Calculated properties

PBEsol run on Ni₈AuInSn₂ (No. 156) finished: conventional cell volume (12 atoms) = 159.2 Å³
PET-OMat-S (machine-learned potential) run on CeP5 (P21/m) finished: conventional cell volume = 235.6 Å³, number of formula units Z = 2
r²SCAN+rVV10 run on Ag₅SbTe₄ (No. 12) finished: conventional cell volume (Z = 2) = 510.6 Å³, volume per atom = 25.53 Å³
LDA run on Ta₃Cu (No. 223) finished: conventional cell volume = 126.8 Å³, number of atoms in the cell = 8, volume per atom = 15.86 Å³
r²SCAN+rVV10 run on Si2GeSSe5 (P3m1) finished: conventional cell volume (Z = 1) = 194.2 Å³
r2SCAN run on antiperovskite Sr3PbO (Pm-3m) finished: conventional cell volume (Z = 1) = 138.0 Å³
r2SCAN run on Sc₂IrGe₂ (No. 127) finished: conventional cell volume (10 atoms) = 173.1 Å³
PET-OMat-S (machine-learned potential) run on Pd2GeSi (Pmn21) finished: conventional cell volume = 126.7 Å³, number of formula units Z = 2
PBEsol run on ScAlO₃ (No. 12) finished: conventional cell volume (20 atoms) = 224.3 Å³, volume per atom = 11.22 Å³
PBEsol run on V₂FePt₅ (No. 115) (remark: doubtful) finished: conventional cell volume = 111.9 Å³, number of atoms in the cell = 8
PBEsol run on Li₃PdGa₂Al₃ (No. 189) finished: conventional cell volume = 136.7 Å³, number of atoms in the cell = 9, volume per atom = 15.19 Å³
HSE06 run on YWO₄ (No. 65) finished: conventional cell volume (12 atoms) = 154.7 Å³
r2SCAN run on BaZn6Si2 (P4/mmm) finished: conventional cell volume = 161.9 Å³, number of formula units Z = 1
PET-OMAD-S (machine-learned potential) run on In₂TeN (No. 123) finished: conventional cell volume (4 atoms) = 88.25 Å³, volume per atom = 22.06 Å³
r2SCAN run on CsLiCdSe₂ (No. 119) finished: conventional cell volume (Z = 2) = 288.3 Å³, volume per atom = 28.83 Å³
r2SCAN run on PrPd₄Te₂ (No. 136) finished: conventional cell volume (Z = 2) = 280.8 Å³
r2SCAN run on Mg₄RuIrGe₂ (No. 187) finished: conventional cell volume (Z = 1) = 139.1 Å³
PBEsol run on Cd3SbAs (Cmme) finished: conventional cell volume (Z = 4) = 548.6 Å³, volume per atom = 27.43 Å³
r2SCAN run on Co₂Pd₃ (No. 166) finished: conventional cell volume (hexagonal axes) = 202.3 Å³, number of atoms in the cell = 15
PET-OMat-S+D3(BJ) (machine-learned potential) run on In₂YAlN₄ (No. 42) finished: conventional cell volume (32 atoms) = 470.0 Å³
OFR2 run on 10H-SiC (No. 156) finished: conventional cell volume = 208.4 Å³, number of formula units Z = 10
PET-OMAD-S (machine-learned potential) run on Sn4ZnSe5 (I4/mmm) finished: conventional cell volume (Z = 2) = 500.7 Å³
r2SCAN run on La2SnO2 (I4/mmm) finished: conventional cell volume = 239.4 Å³, number of formula units Z = 2
EAM (force field) run on CoNiCu₂ (No. 156) finished: conventional cell volume = 46.06 Å³, number of formula units Z = 1